V2MoRuN2 (C2) / PBEsol+DMFT / Sommerfeld coefficient γ 6.888 mJ/(mol K²)
BiNiSe (P2₁3, cubic) / r2SCAN / vibrational entropy S_vib at T = 50 K 14.4 J/(mol K) / vibrational entropy S_vib at T = 100 K 43.5 J/(mol K) / vibrational entropy S_vib at T = 200 K 87.0 J/(mol K) / vibrational entropy S_vib at T = 298 K 115.2 J/(mol K) / vibrational entropy S_vib at T = 600 K 166.5 J/(mol K) / vibrational entropy S_vib at T = 1000 K 204.3 J/(mol K)
NbPd₂Zn (P4/mmm, tetragonal) / r2SCAN / E above hull 5 meV per atom / crystal binding energy relative to isolated atoms 4.49 eV/atom / N(EF) 0.47 per eV per atom / γ_band 4.40 mJ/(mol K²) / ρ 10.27 g/cc
ZrTeSeS (P2₁/m, monoclinic) / r²SCAN+rVV10 / vibrational entropy S_vib at T = 50 K 17.2 J/(mol K) / vibrational entropy S_vib at T = 100 K 50.0 J/(mol K) / vibrational entropy S_vib at T = 200 K 102.8 J/(mol K) / vibrational entropy S_vib at T = 298 K 139.2 J/(mol K) / vibrational entropy S_vib at T = 600 K 206.4 J/(mol K) / vibrational entropy S_vib at T = 1000 K 257.2 J/(mol K)